formula, space group, system, theory, remark, result
MoErO4Cl, C2/m, chromium at the molybdenum position, r2SCAN with HSE06 band edges, further charges may be stable; 4f levels left out, acceptor ionization energy (0/1-) 2.46 eV; (0/1-) level's depth below the conduction band minimum 1.30 eV; (1-/2-) level relative to the valence band maximum 3.26 eV; (1-/2-) level's depth below the conduction band minimum 0.50 eV
Ga2MgSiN4, I-42m, gallium-on-magnesium antisite, hybrid DFT (HSE06), -, (1+/0) level relative to the valence band maximum 4.15 eV; donor ionization energy (1+/0) 0.05 eV